Simulation summary

| crystal | space group | system | theory | remark | result |
|---|---|---|---|---|---|
| Ba2Zn4In3Sn | P-4m2 | - | r²SCAN | - | V_zz(Ba) 3.49 ×10²¹ V/m²; η_Q(Ba) 0.54; size of the Ba NMR quadrupolar coupling C_Q 19.9 MHz; highest Ba NQR frequency 10.4 MHz; V_zz(Sn) -14.4 ×10²¹ V/m²; η_Q(Sn) 0.00 |
| pyrite-type tin(IV) oxide | - | substitutional lutetium on the tin site, 1 in 8 | r²SCAN | - | unit-cell parameter a 5.142 angstrom; mean distance between the dopant and its 6 nearest neighbours 2.211 angstrom; atomic volume change ΔΩ/Ω_0 2.408 % |
| SrGeF | - | (11-20) thin film, about 8 Å thick (on the ordered crystal's own axes), with Si for the outermost Ge | r²SCAN | - | ionization potential (IP) 3.25 eV |
| TmScGe2O7 | C2 | - | r²SCAN | 4f levels left out | calculated VBM–CBM gap 4.85 eV |
| Cs3BiO4 | Pnma | element: Cs | r2SCAN, initial state alone | - | average Cs 3d5/2 binding energy in the initial-state approximation 721.85 eV; initial-state ΔE_B of Cs 3d5/2 (max − min over sites) 0.10 eV |
| Zn4BeS5 | I-4m2 | - | r²SCAN | signs depend on the cell's orientation | r51 (electronic contribution) 1.07 pm/V; r13 (electronic contribution) 1.08 pm/V |
| MgBi2F12 | P-1 | - | rVV10 | - | G_H 16.57 GPa; VRH Young's modulus 40.38 GPa; ν_VRH 0.219 |
| Ta8Tc | I4/mmm | - | r²SCAN | - | average Bader charge of Ta 0.14 e; average Bader charge of Tc -1.12 e |
| P-3m1 Ti2O(0001) on P63/mmc MoTe2(0001) | - | - | r2SCAN+rVV10 with HSE06 band edges | this method failed a lab check: a barrier's change between two metals on one substrate | electron barrier height 0.515 eV; hole barrier height 0.694 eV |
| MgZn2Ga3 | Cmmm | - | r²SCAN | - | Zn 3d PDOS per atom integrated over occupied states 10; occupied Zn 3d band centre relative to E_F -7.84 eV; Ga 4s PDOS per atom integrated over occupied states 1.4; occupied Ga 4s band centre relative to E_F -6.13 eV; Ga 4p PDOS per atom integrated over occupied states 2.7; occupied Ga 4p band centre relative to E_F -3.94 eV |
| Ba3Te2F2 | C2/m | - | r2SCAN+rVV10 | - | average Bader charge of Ba 1.50 e; average Bader charge of Te -1.38 e; average Bader charge of F -0.87 e |
| La6As2TeSe3 | C2/m | - | r2SCAN+rVV10 | - | Re ε_r at 633 nm wavelength 3.3; imaginary part of the dielectric function at 633 nm 1.7 |
| CaZn4Si3 | P4/mmm | - | r²SCAN | - | CIELAB lightness L* 79; CIELAB red-green coordinate a* 2; CIELAB b* -2; C* (CIELAB color) 3 |
| Sc9In3O2 | P-3m1 | - | r²SCAN | metallic, and in good metals electrons carry most of the heat | Pugh's ratio B/G 1.59; longitudinal elastic wave velocity (v_l) 5.80 km s⁻¹; S-wave velocity V_S 3.39 km s⁻¹; Debye-averaged speed of sound 3.76 km s⁻¹; T_Debye 418 K; glass limit of κ_lat 0.98 W m-1 K-1 |
| LaAl2Si2 | P-3m1 | - | r²SCAN | - | cell volume per atom 21.8 Å³/atom |
| Ir4NiAu | P4/mmm | - | HISS | - | D(E) averaged from about 0.2 eV below to about 0.2 eV above E_F 0.544 states/eV per atom |
| GeAsSe | Pnna | +2.25% uniaxial strain along [010] | rVV10 | - | strain energy 1.913 meV/atom; σ_uniaxial (tensile > 0) 1.031 GPa |
| In8IrO8 | Fm-3m | - | r²SCAN | - | calculated VBM–CBM gap 0.00 eV |
| Cd4Al6PoO12 | I-43m | - | r²SCAN | - | shortest Al–O distance 1.76 angstrom; shortest Cd–O distance 2.21 angstrom; shortest Cd–Po distance 2.87 angstrom |
| Ca2InOsO6 | P21/c | - | r2SCAN and HSE06 | - | position of the strongest infrared absorption band 562 1/cm; intensity of the strongest IR band 1526 km/mol; total infrared intensity 9931 km/mol; largest ω_LO among the polar modes 737 1/cm |
| niobium(II) sulfide | P-6m2 | +0.75% uniaxial strain along [1-100] | HISS | - | D(E) averaged from about 0.2 eV below to about 0.2 eV above E_F 0.505 states/eV per atom; mean magnitude of the group velocity on the Fermi surface 7.172 10⁵ m/s; strain energy 0.672 meV/atom; σ_uniaxial (tensile > 0) 1.871 GPa |
| cupric selenide | P63mc | - | r²SCAN | - | wavelength of the reflectance dip 490 nm; reflectance at the dip minimum 15 % |
| ZnPbSn2O6 | R3 | - | LDA | doubtful: it includes the strain energy of another functional's geometry | formation energy -1.56 eV per atom |
| Y2TiAl3 | R-3m | - | PBEsol | - | elastic shear modulus 61 GPa; modulus of elasticity 146 GPa |